Cd5HgS3Se3 in P3m1 was studied in PET-OMat-S+D3(BJ) (machine-learned potential), where its C44 equals 12.49 GPa, its Poisson's ratio ν_H in the Hill approximation equals 0.375, its longitudinal wave speed c_L in a polycrystal equals 3.597 km/s, its S-wave velocity of the polycrystalline material equals 1.611 km/s and its θ_D^el equals 180.2 K. an Al4As5Ga(100) slab in I-4m2 (4.0 Å film) was studied in LDA (remark: doubtful: it includes the strain energy of another functional's geometry), where its surface energy σ equals 0.74 J m-2. Within r2SCAN+rVV10, NbOBr3 in P-421m (at 600 K) is found to have a median free path ℓ of the phonons that carry heat of 3.8 nm, a median v_g (heat carriers) of 4.8 km/s and a median lifetime of heat-carrying phonons of 0.42 ps. Within HISS, Ti3RuZn2 in P4/mmm is found to have a DOS within ~0.2 eV of E_F of 0.252 states/eV per atom. Within r²SCAN, Sc3Se2Si in C2/c is found to have a C11 of 151 GPa, a C12 of 42.5 GPa, a C13 of 53.2 GPa, a C22 of 161 GPa, a C23 of 54.8 GPa and a C33 of 144 GPa. FeMn2O5 in Cmcm was studied in r2SCAN+U, where its volume magnetization μ_0M equals 0.26 T and its DOS spin polarization at E_F equals 100 %. Antisite Te on the Se sublattice (Te_Se) in Mg2SeTe in I-42d (in the growth that favours it most) was studied in r2SCAN+rVV10 with HSE06 band edges, where its defect formation energy ΔH_D,q (q = +1, E_F = E_V) equals -0.23 eV, its defect formation energy ΔH_D,q (q = 0, E_F = E_V) equals -0.01 eV and its defect formation energy ΔH_D,q (q = -1, E_F = E_V) equals 3.88 eV. Within r²SCAN, Ba2Mg4Sn3Bi in P-4m2 (remark: metallic, and in good metals electrons carry most of the heat) is found to have a Pugh ratio (K/G) of 1.67, a longitudinal wave speed c_L of 3.72 km/s, a v_t of 2.15 km/s, an average acoustic velocity of 2.38 km/s, a Debye temperature θ_D of 229 K and a κ_L,min of 0.46 W m⁻¹ K⁻¹. BiO4Y in P21/c was studied in r²SCAN, where its C11 equals 202 GPa, its C12 equals 78.4 GPa, its C13 equals 76.0 GPa, its C22 equals 262 GPa, its C23 equals 81.7 GPa and its C33 equals 245 GPa. Within r²SCAN, a hafnium titanate(110) slab in Cmmm (top layer O, then Ti, from the bulk band edges) is found to have a surface ionisation energy of 7.75 eV. C3N3Sb2Ti8 in P-3m1 was studied in r²SCAN, where its absorption cross section per unit volume of a small sphere in water from 400 to 700 nm equals 19 μm²/μm³ and its absorption cross section per unit volume of a small sphere in water from 700 to 1350 nm equals 4.3 μm²/μm³. Within HSE06, Cd2HgSSe3Zn in Pmm2 (-1.2% biaxial strain in the (001) plane) is found to have a lowest zone-centre optic mode frequency (negative when imaginary) of 27.10 cm^-1. Within r2SCAN+rVV10, Ag2Cl4Na in Imma is found to have a ρλ product along the least favorable axis of 64.6 ×10⁻¹⁶ Ω m². Within r2SCAN+rVV10 and r2SCAN, BiGa2Se4 in P4/nnc is found to have a Frohlich coupling strength for holes of 1.48, an E_b (hole polaron) of 32 meV, a hole polaron effective mass of 1.1 m_e and a mean longitudinal optical phonon energy of 21 meV. Hf2MoO8Zr in P-42m was studied in PBE0, where its computed bandgap energy equals 3.92 eV. Rb4Ba2SnSb4 in Cc was studied in r2SCAN+rVV10, where its V_zz at the Sn nucleus equals -3.05 ×10²¹ V/m² and its η_Q(Sn) equals 0.87.